amorphous Al–Hf–O (25 at.% Al, 12.5 at.% Hf and 62.5 at.% O), As dopant on an Al site (As_Al), site-averaged; HSE06 hybrid DFT (remark: this method missed its lab check; a learned potential made the glass; only 3 of 6 sites gave a value); vertical level above valence band (charge 0 to -1) 6.08 eV; vertical level below conduction band (charge 0 to -1) -0.21 eV
amorphous La2O3, P on O's site, mean over sites; HSE06 hybrid DFT (remark: this method missed its lab check; a learned potential made the glass); vertical level above valence band (charge 0 to +1) 0.80 eV; vertical level below conduction band (charge 0 to +1) 4.01 eV; vertical level above valence band (charge 0 to -1) 3.10 eV; vertical level below conduction band (charge 0 to -1) 1.72 eV; vertical level above valence band (charge -1 to 0) 1.49 eV; vertical level below conduction band (charge -1 to 0) 3.33 eV
amorphous TiO2, interstitial Ag, mean over sites; HSE06 hybrid DFT (remark: this method missed its lab check; a learned potential made the glass; often inside a band); vertical level above valence band (charge +2 to +3) -0.10 eV; vertical level below conduction band (charge +2 to +3) 4.34 eV
amorphous La–Si–O (18.2 at.% La, 18.2 at.% Si and 63.6 at.% O), C at an interstitial site (C_i), site-averaged; HSE06 hybrid DFT (remark: this method missed its lab check; a learned potential made the glass); vertical level above valence band (charge +3 to +4) 0.54 eV; vertical level below conduction band (charge +3 to +4) 5.32 eV; vertical level above valence band (charge +3 to +2) 4.27 eV; vertical level below conduction band (charge +3 to +2) 1.49 eV; vertical level above valence band (charge +2 to +1) 5.30 eV; vertical level below conduction band (charge +2 to +1) 0.55 eV
amorphous Ta–O (28.6 at.% Ta and 71.4 at.% O), Gd dopant on a Ta site (Gd_Ta), site-averaged; HSE06 hybrid DFT (remark: this method missed its lab check; a learned potential made the glass; only 3 of 6 sites gave a value); vertical level above valence band (charge -2 to -1) 0.34 eV; vertical level below conduction band (charge -2 to -1) 4.59 eV